Compound; Symmetry; Method; Debye sound velocity [km/s]; max. P-wave velocity V_P over all directions [km/s]; Lowest elastic wave velocity along any direction [km/s]; Characteristic acoustic impedance of the polycrystalline material [MRayl]; Minimum lattice thermal conductivity at 300 K (Cahill model) [W/m-K]
Ag2SnSe2S; No. 36; r2SCAN+rVV10; 1.58; 3.79; 1.22; 18.7; 0.38